r2SCAN+rVV10 predicts that monoclinic ScHf3Se8 [No. 12] has a monolayer thickness excluding van der Waals radii of 3.18 Å, a layer-to-layer distance in the crystal of 6.23 Å and a closest interlayer contact distance of 3.78 Å.
r2SCAN+rVV10 predicts that triclinic AgMgBr4 [No. 2] has a monolayer thickness excluding van der Waals radii of 3.18 Å, a layer-to-layer distance in the crystal of 6.26 Å and a closest interlayer contact distance of 3.73 Å.
r2SCAN+rVV10 predicts that monoclinic InBr2Cl [No. 5] has a monolayer thickness excluding van der Waals radii of 3.17 Å, a layer-to-layer distance in the crystal of 6.21 Å and a closest interlayer contact distance of 3.78 Å.
r2SCAN+rVV10 gives Mn2TeSe3 [Pm] a monolayer thickness excluding van der Waals radii of 3.07 Å, a layer-to-layer distance in the crystal of 5.76 Å and a closest interlayer contact distance of 3.46 Å.
r2SCAN+rVV10 gives monoclinic Mn2Se3S [No. 6] a monolayer thickness excluding van der Waals radii of 2.86 Å, a layer-to-layer distance in the crystal of 5.66 Å and a closest interlayer contact distance of 3.47 Å.
r2SCAN+rVV10 predicts that PtTe5 [Cmmm] has a monolayer thickness excluding van der Waals radii of 4.42 Å, a layer-to-layer distance in the crystal of 7.39 Å and a closest interlayer contact distance of 3.58 Å.